compound  space group  method  mean linear thermal expansion coefficient at 300 K [10⁻⁶/K]  mean Grüneisen parameter at 300 K  heat capacity at constant pressure at 300 K [J/(mol K)]  entropy at 298.15 K [J/(mol K)]
SrCd2P2 (strontium cadmium phosphide)  C2/m  DFT (PBEsol)  13.37  1.437  119.60  181.35